DFT results

- triclinic C6H18FeHgN4S5Sb2 in P-1, triclinic: r²SCAN+rVV10 net magnetization 0.00 Bohr magnetons per atom